Simulation summary

beta-zinc orthoarsenite; r²SCAN; static ε_r: 7
rhombohedral MgZr3Co4 (R-3m, no. 166); r2SCAN + spin-orbit coupling; μ₀M_spin: 0.22 T
monoclinic C8H6Se2 (P21/c, no. 14), using the C8H6S2 cell parameters; SOGGA11; calculated minimum direct band gap: 2.493 eV
monoclinic InNp2Cl8 (C2/m, no. 12); r2SCAN+rVV10; density of states at the Fermi level with spin-orbit coupling: 0.63 per eV per atom
PtVO4 (Cmmm); r2SCAN+U; total magnetic moment per atom: 0.0 μB per atom
orthorhombic Mg5Ir2Cu (Pbam, no. 55); r²SCAN; electric field gradient V_zz at Cu: 3.10 ×10²¹ V/m²; asymmetry parameter of the electric field gradient at Cu: 0.16; Cu quadrupolar coupling magnitude: 16.5 MHz; position of the highest-frequency peak in the copper NQR spectrum: 8.27 MHz
SrCo2(AsO4)2 (I41cd); r2SCAN+U; G-modulus: 48 GPa; E: 123 GPa
monoclinic YInS2(001) (C2, no. 5); r2SCAN+rVV10; surface energy per unit area: 0.2 J m⁻²